Calculated properties

When zinc gallate [Cmcm] is calculated with SevenNet-0 (machine-learned potential), the conventional cell volume is 277.9 Å³ and the number of formula units Z is 4.
We ran rVV10 on Bi2Sc2Cs2S [I4/mmm] and found that its unit cell volume (Z = 2) is 493.5 Å³.
We ran r2SCAN+rVV10 on Mn2Rh2S5 [P3m1] and found that its unit cell volume (72 atoms) is 1259 Å³ and its volume per atom is 17.49 Å³.
We ran PET-OMat-S (machine-learned potential) on Al4ZnNiMn2 [Pmmm] and found that its cell volume V is 106.9 Å³ and its number of atoms in the cell is 8.